DFT results

formula  space group  method  result
MgCu2SnTe4  I-42m  PBE0  volume of the conventional unit cell 482.7 Å³; number of atoms in the cell 16; volume per atom 30.17 Å³
InGaScAlS6  R3  DFT (PBEsol)  volume of the unit cell (hexagonal axes, 30 atoms) 582.1 Å³; volume per atom 19.40 Å³
LuGaO3  Pnma  r2SCAN meta-GGA  unit-cell volume 237.0 Å³; number of formula units Z 4
BaMg2F8  C2/m  r2SCAN meta-GGA  unit-cell volume 268.2 Å³; number of formula units Z 2
MgAlCrO4 spinel  Imma  r2SCAN+U  volume of the conventional unit cell 277.5 Å³; number of formula units Z 4
In3As2Sb  P3m1  PET-OMat-S (machine-learned potential)  unit cell volume (Z = 1) 191.6 Å³
B3 magnesium telluride  -  r2SCAN meta-GGA  unit cell volume (Z = 4) 269.6 Å³; volume per atom 33.71 Å³
SrMg2P2  P-3m1  HSE06 hybrid DFT  cell volume (Z = 1) 115.6 Å³
HfZrTi2O8  Pmm2  DFT (PBEsol)  volume of the conventional unit cell (12 atoms) 124.2 Å³
Bi2O2Te  I4/mmm  MACE-MPA-0 (machine-learned potential)  cell volume V 205.7 Å³; number of atoms in the cell 10
AuS2Cl  C2221  rVV10  unit cell volume 401.3 Å³; number of formula units Z 4
GeSc2Se2Te2  Imm2  DFT (PBE)  unit cell volume (Z = 2) 374.6 Å³; volume per atom 26.75 Å³
Zn3N2  P-3m1  DFT (PBEsol)  volume of the conventional unit cell (Z = 1) 53.94 Å³
Ba2(BH4)Br3  R3m  r2SCAN+rVV10  unit cell volume (hexagonal axes, 30 atoms) 654.6 Å³
Sc2Rh4Zn2B  I4/mmm  MACE-MPA-0 (machine-learned potential)  volume of the unit cell (18 atoms) 260.5 Å³; volume per atom 14.47 Å³
Ti4AlO2S  P-6m2  DFT-LDA  unit-cell volume 95.46 Å³; number of atoms in the cell 8
Zr4CoAg  P4/mcc  MACE-MPA-0 (machine-learned potential)  unit cell volume 242.0 Å³; number of formula units Z 2
InAlO3  P63/mmc  DFT (PBEsol)  unit cell volume (Z = 2) 109.3 Å³
Sc2NbC2N  P-3m1  r2SCAN meta-GGA  cell volume V (Z = 1) 69.90 Å³
PbMgSn2Se4  Cmmm  TM  unit cell volume 406.4 Å³; number of atoms in the cell 16
CdZn3TeSe3  Pm  r2SCAN meta-GGA  volume of the unit cell 204.5 Å³; number of atoms in the cell 8
Mn4Al5Cr3O16  Pm  r2SCAN+U  volume of the unit cell (28 atoms) 286.2 Å³; volume per atom 10.22 Å³
SrBF5  Amm2  HSE06 hybrid DFT  unit cell volume (14 atoms) 177.1 Å³
Zr3VC4  Pm-3m  r2SCAN meta-GGA  unit cell volume (Z = 1) 97.18 Å³